First-principles data

Pu2F5 (C2/c) / r2SCAN+U / sizes of spin moments (with spin-orbit coupling, Pu): 4.68 μB
Na2PbCoO4 (I-4) / r2SCAN+U / sizes of spin moments (with spin-orbit coupling, Co): 2.49 μB / net spin moment (with spin-orbit coupling): 3.00 μB per formula unit
Fe4 Ta1 Ti1 (F4̄3m) / r²SCAN / sizes of spin moments (with spin-orbit coupling, Ti): 0.84 μB / sizes of spin moments (with spin-orbit coupling, Ta): 0.58 μB / sizes of spin moments (with spin-orbit coupling, Fe): 2.38 μB / net spin moment (with spin-orbit coupling): 7.22 μB per formula unit
Pd7 Pt1 (Fm3̄m) / r²SCAN / sizes of spin moments (with spin-orbit coupling, Pd): 0.34 μB / sizes of spin moments (with spin-orbit coupling, Pt): 0.32 μB / net spin moment (with spin-orbit coupling): 2.56 μB per formula unit
RbPu2Cl5 (I4/mcm) / r2SCAN+rVV10 / sizes of spin moments (with spin-orbit coupling, Pu): 5.18 μB / net spin moment (with spin-orbit coupling): 11.71 μB per formula unit
ZnMnSnO4 (P4122) / r2SCAN+U / sizes of spin moments (with spin-orbit coupling, Mn): 4.18 μB
As3 Ba2 U1 (C2/m) / r2SCAN+rVV10 / sizes of spin moments (with spin-orbit coupling, U): 1.54 μB
F6 K3 Pu1 (P2₁/c) / r²SCAN / sizes of spin moments (with spin-orbit coupling, Pu): 4.21 μB / net spin moment (with spin-orbit coupling): 4.86 μB per formula unit
Fe1 Pt1 V2 (P4/mmm) / r²SCAN / sizes of spin moments (with spin-orbit coupling, V): 1.48 μB / sizes of spin moments (with spin-orbit coupling, Fe): 2.64 μB / net spin moment (with spin-orbit coupling): 0.87 μB per formula unit
Al3 Hf2 V1 (P6₃/mmc) / r²SCAN / sizes of spin moments (with spin-orbit coupling, Hf): 0.18 μB / sizes of spin moments (with spin-orbit coupling, V): 2.04 μB / net spin moment (with spin-orbit coupling): 2.05 μB per formula unit
Ni4 Pt3 Ti1 (I4/mmm) / r²SCAN / sizes of spin moments (with spin-orbit coupling, Ti): 0.13 μB / sizes of spin moments (with spin-orbit coupling, Ni): 0.22 μB / net spin moment (with spin-orbit coupling): 0.83 μB per formula unit
Cl6 Cu2 Na1 Pb1 (P1) / r2SCAN+U+rVV10 / sizes of spin moments (with spin-orbit coupling, Cu): 0.32 μB / net spin moment (with spin-orbit coupling): 1.00 μB per formula unit
Nb2WTe4Se2 (R3m) / r2SCAN+rVV10 / sizes of spin moments (with spin-orbit coupling, Nb): 0.43 μB
Hf2 Se6 V1 (C2/m) / r2SCAN+rVV10 / sizes of spin moments (with spin-orbit coupling, V): 1.41 μB / net spin moment (with spin-orbit coupling): 1.24 μB per formula unit
Mn1 Mo1 O8 Pa2 (I4̄m2) / r2SCAN+U / sizes of spin moments (with spin-orbit coupling, Mn): 4.38 μB / sizes of spin moments (with spin-orbit coupling, Mo): 1.31 μB / net spin moment (with spin-orbit coupling): 3.00 μB per formula unit
Cl6 Mo1 Rb2 Tl1 (P2₁/m) / r2SCAN+U+rVV10 / sizes of spin moments (with spin-orbit coupling, Mo): 2.13 μB
Co1 Ga1 Mn1 Pt1 (F4̄3m) / r²SCAN / sizes of spin moments (with spin-orbit coupling, Mn): 3.61 μB / sizes of spin moments (with spin-orbit coupling, Co): 1.52 μB / sizes of spin moments (with spin-orbit coupling, Pt): 0.22 μB / net spin moment (with spin-orbit coupling): 5.13 μB per formula unit
Gd2 Mg1 O6 Pt1 (P2₁/c) / r²SCAN / sizes of spin moments (with spin-orbit coupling, Gd): 6.82 μB
Ba1 Np1 O6 Ta1 (P3̄1c) / r²SCAN / sizes of spin moments (with spin-orbit coupling, Np): 1.67 μB / net spin moment (with spin-orbit coupling): 1.85 μB per formula unit
F8 K2 Na1 Pu1 (I4/mmm) / r²SCAN / sizes of spin moments (with spin-orbit coupling, Pu): 2.62 μB / net spin moment (with spin-orbit coupling): 2.86 μB per formula unit
Cu1 Hf1 Li2 O4 (I4̄m2) / r²SCAN / sizes of spin moments (with spin-orbit coupling, Cu): 0.52 μB
Ga2 Hf2 Nb1 (P4/mbm) / r²SCAN / sizes of spin moments (with spin-orbit coupling, Nb): 0.50 μB
K2Cr2UTe6 (C2/m) / r2SCAN+rVV10 / sizes of spin moments (with spin-orbit coupling, Cr): 3.22 μB / sizes of spin moments (with spin-orbit coupling, U): 2.04 μB / net spin moment (with spin-orbit coupling): 7.94 μB per formula unit
scheelite-type KOsO₄ / r²SCAN / sizes of spin moments (with spin-orbit coupling, Os): 0.29 μB
CmOBr (P4/nmm) / r2SCAN+rVV10 / sizes of spin moments (with spin-orbit coupling, Cm): 6.17 μB
Am1 Cs1 Te3 Zn1 (Cmcm) / r2SCAN+rVV10 / sizes of spin moments (with spin-orbit coupling, Am): 6.00 μB
Cs2CaPuCl6 (Fm-3m) / r2SCAN+U / sizes of spin moments (with spin-orbit coupling, Pu): 5.30 μB / net spin moment (with spin-orbit coupling): 5.86 μB per formula unit
Fr₂CrCl₅·4H₂O (C2/c) / r2SCAN+U / sizes of spin moments (with spin-orbit coupling, Cr): 2.47 μB / net spin moment (with spin-orbit coupling): 3.00 μB per formula unit
Co2 Hf1 Pd1 (P4/mmm) / r²SCAN / sizes of spin moments (with spin-orbit coupling, Hf): 0.28 μB / sizes of spin moments (with spin-orbit coupling, Co): 1.34 μB / net spin moment (with spin-orbit coupling): 1.86 μB per formula unit
Ce1 O8 Pu1 Y2 (Pmmm) / r²SCAN / sizes of spin moments (with spin-orbit coupling, Pu): 2.01 μB
Cs4 O12 Pa3 U1 (Im3̄m) / r²SCAN / sizes of spin moments (with spin-orbit coupling, U): 0.86 μB / net spin moment (with spin-orbit coupling): 0.94 μB per formula unit
Au1 Pd6 V1 (P4/mmm) / r²SCAN / sizes of spin moments (with spin-orbit coupling, V): 1.29 μB